r²SCAN gives Fe5Ni6Zn [Immm] a magnetic moment per formula unit of 18.31 μB.
r²SCAN predicts that NaSi₂BO₆ [P4₃] has a magnetic moment per formula unit of 0.00 μB.
LDA predicts that CaMnIrGe₂ [I4̄m2] (remark: other calculations of this phase find no net moment) has a magnetic moment per formula unit of 2.45 μB.
r²SCAN gives WRu₃ [P6̄m2] a magnetic moment per formula unit of 0.00 μB.
HSE06 gives KRb₂TiCl₆ [R3̄] (remark: another spin order may be lower) a magnetic moment per formula unit of 1.0 μB.
r²SCAN predicts that MnSeF [P3m1] has a magnetic moment per formula unit of 4.00 μB.
PBE+U predicts that Na₄PdCrO₅ [Cmcm] (remark: another spin order may be lower) has a magnetic moment per formula unit of 2.00 μB.
r²SCAN predicts that Mg₃MnNi₈ [R3m] (remark: the magnetic order is undecided) has a magnetic moment per formula unit of 7.45 μB.
r2SCAN+SOC predicts that antiperovskite Mn4N [Pm-3m] has a magnetic moment per formula unit of 14.09 μB.
HSE06 gives LaNbO4 [I41/a] a magnetic moment per formula unit of 0.00 μB.
r²SCAN gives AgGa₂AsSe₂ [I4̄m2] a magnetic moment per formula unit of 0.00 μB.
PBEsol gives Nd₄CdS₅F₄ [P4/nmm] (remark: 4f moments left out) a magnetic moment per formula unit of 0.00 μB.
r²SCAN gives Pr₂GeS [R3̄m] (remark: 4f moments left out) a magnetic moment per formula unit of 0.00 μB.
r2SCAN+D3(BJ) predicts that LaRuSbO₆ [P312] (remark: another spin order may be lower) has a magnetic moment per formula unit of 2.00 μB.
r²SCAN gives SrHgHfZrO₆ [Pc] a magnetic moment per formula unit of 0.00 μB.
r2SCAN+U gives KCrO2 [R-3m] a magnetic moment per formula unit of 0.00 μB.
r²SCAN predicts that Ca₃GeN [Pm3̄m] has a magnetic moment per formula unit of 0.57 μB.
PBE gives Tl₂PdCl₆ [Fm3̄m] a magnetic moment per formula unit of 0.00 μB.
r2SCAN+U gives Ba₂FeTaO₆ [Fm3̄m] a magnetic moment per formula unit of 0.00 μB.
PBE0 predicts that LiBaF₃ [Pm3̄m] has a magnetic moment per formula unit of 0.00 μB.
r²SCAN gives SrZn [Cmcm] (remark: the magnetic order is undecided) a magnetic moment per formula unit of 0.15 μB.
r²SCAN predicts that Ag₂HgO₂ [P4₃2₁2] has a magnetic moment per formula unit of 0.00 μB.
r²SCAN gives HoMn₂Al₂C [P4/mmm] (remark: 4f moments left out) a magnetic moment per formula unit of 0.00 μB.
r2SCAN+U predicts that CaMn(CO₃)₂ [R3̄] has a magnetic moment per formula unit of 0.00 μB.
r2SCAN+rVV10 predicts that Bi₃SbSe₆ [P2₁/m] has a magnetic moment per formula unit of 0.00 μB.
r2SCAN+rVV10 predicts that InSb [P3̄m1] has a magnetic moment per formula unit of 0.00 μB.
r²SCAN gives Mn3Fe3SiAs2 [P-62m] a magnetic moment per formula unit of 14.01 μB.
r²SCAN predicts that CaSn₂O₄ [Imma] has a magnetic moment per formula unit of 0.00 μB.
r²SCAN gives NiMn₃N₄ [Pm3̄m] a magnetic moment per formula unit of 2.13 μB.
PBE gives Mn3Cu2O5 [R-3m] (remark: another spin order may be lower) a magnetic moment per formula unit of 13.0 μB.
r2SCANh gives Ag₂₄SbO₄(PO₄)₇ [I23] a magnetic moment per formula unit of 0.00 μB.
PBEsol+SOC gives cubic Laves phase NpOs₂ a magnetic moment per formula unit of 0.01 μB.